First-principles data

crystal  symmetry  functional  result
olivine Cd₂GeO₄  -  PBE  unit-cell volume 401.2 Å³; number of formula units Z 4; volume per atom 14.33 Å³
TaNi₂Cu  P4/mmm  PBEsol  conventional cell volume (4 atoms) 49.89 Å³; volume per atom 12.47 Å³
LaY2ScO6  Cm  SevenNet-0 (machine-learned potential)  unit cell volume (20 atoms) 287.4 Å³
CsSn₃As₃  Pnma  HSE06  cell volume (Z = 4) 930.2 Å³
Sc6In2O  Fm-3m  vdW-DF2  volume of the conventional unit cell 759.1 Å³; number of formula units Z 4
orthorhombic In₂W₃O₁₂  -  r²SCAN+D3(BJ)+SOC  unit cell volume (68 atoms) 1244 Å³
Ca₂CuO₃  Immm  r²SCAN+D3  volume of the unit cell 146.6 Å³; number of formula units Z 2
Zn4CdS2Te3  Cm  PBEsol  unit cell volume 505.7 Å³; number of atoms in the cell 20; volume per atom 25.28 Å³
SnFe3  Pm-3m  PBEsol  unit cell volume (4 atoms) 52.37 Å³
ScInSiGeO7  P1  r²SCAN  cell volume 134.5 Å³; number of atoms in the cell 11
NiCuSn2  P21/m  PET-OMat-S (machine-learned potential)  volume of the unit cell 140.8 Å³; number of formula units Z 2
Cs2Na2SeTe  P4mm  LAK  cell volume 225.7 Å³; number of formula units Z 1; volume per atom 37.62 Å³